Calculated properties

Within r2SCAN, BaAgPdF$_6$ (P1) is found to have an electron effective mass at 6° from the b axis of 2.1 mₑ, an effective electron mass at 7° to the a direction of 18 mₑ and an electron effective mass m$_e$* at 4° from the (001) normal of 28 mₑ. Within r2SCAN, Hf$_5$GaSn$_3$ (P6$_3$/mcm) is found to have a density of 11.78 g/cc, a ΔE vs. competing phases of -57 meV/atom, a cohesive energy E$_c$ of 5.47 eV atom⁻¹ and a density of states at the Fermi energy of 0.53 per eV per atom. Y$_5$AlGe$_2$ (I4/mcm) was studied in r2SCAN, where its average volume of yttrium atoms by Bader partitioning equals 19.5 Å3, its average volume of aluminum atoms by Bader partitioning equals 44.4 Å3 and its average volume of germanium atoms by Bader partitioning equals 32.6 Å3. Within r2SCAN with HSE06 band edges, a substitutional Al impurity at the Sc site in Sc$_2$S$_3$ (Fddd) (site 16g at 0.12 0.12 0.04, in the growth that favours it most) is found to have a defect formation energy at mid-gap of 0.41 eV. Ba2RuIrGe2 (P-4m2) was studied in r2SCAN+rVV10, where its unscreened plasma frequency equals 2.66 eV, its rms band velocity at the Fermi level equals 3.56 ×10⁵ m/s, its product of resistivity and mean free path equals 25.3 ×10⁻¹⁶ Ω m², its lowest free-carrier plasma energy equals 2.52 eV, its ω$_p$,max equals 2.73 eV and its product of bulk resistivity and mean free path (ρ$_{0λ}$) along the optimal axis equals 24.4 ×10⁻¹⁶ Ω m². ordered Na$_{0.5}$K$_{2.5}$P (P3m1) was studied in PBEsol, where its density equals 1.795 g/cc, its average nearest-neighbor distance ⟨d$_{NN}$⟩ equals 3.135 angstrom, its cell length a equals 5.575 angstrom, its unit cell dimension c equals 9.638 angstrom and its ⟨d⟩ from the Na site to its 11 NNs equals 3.509 angstrom. PbSn$_2$I$_6$ (R$\bar{3}$m) was studied in r2SCAN shifted to the HSE06 gap + SOC, where its n$_o$(589 nm) equals 3.06 and its refractive index for 589 nm light polarised parallel to the c-axis equals 2.88. L10 MnAl was studied in r2SCAN, where its V$_{zz}$ at the Mn nucleus equals 5.13 ×10²¹ V/m², its asymmetry parameter η of the Mn EFG tensor equals 0.00, its Mn quadrupolar coupling magnitude equals 40.9 MHz, its maximum manganese nuclear quadrupole resonance (NQR) frequency equals 12.3 MHz, its V$_{zz}$ at the Al nucleus equals -0.78 ×10²¹ V/m² and its asymmetry parameter η of the Al EFG tensor equals 0.00. CsS$_2$IO$_8$ (C2/m) was studied in r2SCAN, where its mean atoms-in-molecules (AIM) charge on Cs equals 0.94 e, its mean atoms-in-molecules (AIM) charge on S equals 4.00 e, its mean atoms-in-molecules (AIM) charge on I equals 1.74 e and its mean atoms-in-molecules (AIM) charge on O equals -1.33 e. C$_4$H$_8$N$_3$O$_4$P (P1) was studied in LDA, where its orientationally averaged effective hole mass (harmonic average) equals 5.053 mₑ. Within rVV10, δ-GaSe is found to have an elastic tensor component C$_{33}$ of 38.66 GPa, an elastic tensor component C$_{44}$ of 8.57 GPa and a VRH Poisson's ratio of 0.265. Within r2SCAN+U, the (0001) surface of Al4Cr2O9 (P-3c1) (ending in Cr over 3 O, from the bulk band edges) is found to have an E$_{vac}$ − E$_{CBM}$ of 1.0 eV. Within r2SCAN, ScPt$_2$Al$_2$ (P2$_1$/m) is found to have a N_3d(E$_F$) of Sc in states/(eV·Sc atom) of 0.47, a N_5d(E$_F$) of Pt in states/(eV·Pt atom) of 0.13 and a N_3p(E$_F$) of Al in states/(eV·Al atom) of 0.22. Within r2SCAN+rVV10, PbInNpCl6 (P-31c) is found to have a distance to the convex hull of 107 meV/atom, a cohesive energy E$_c$ of 3.79 eV atom⁻¹, a density of 4.31 g/cc and a formation enthalpy with spin-orbit coupling of -1.671 eV atom⁻¹. Within HSE06, diffusion of interstitial As in bixbyite Y$_2$O$_3$ (Ia$\bar{3}$) (-1 charge state) is found to have a migration barrier for 3D diffusion of 1.21 eV. Hg(IO$_3$)$_2$ (P2$_1$) was studied in r2SCAN+rVV10, where its formation enthalpy equals -0.4 eV atom⁻¹.